Calculated properties

| Crystal | Symmetry | Theory | Result |
|---|---|---|---|
| Y3Ag5Al6 | Immm | r2SCAN | volume of the conventional unit cell 544.6 Å³; number of formula units Z 2 |
| La3In2Ga3O12 | Ia-3d | r2SCAN | volume of the conventional unit cell (160 atoms) 2179 Å³ |
| Fe2Co | Cmmm | HSE06 | volume of the conventional unit cell 142.7 Å³; number of formula units Z 4 |
| silver metagermanate | P2_12_12_1 | r2SCAN | volume of the conventional unit cell 343.7 Å³; number of formula units Z 4 |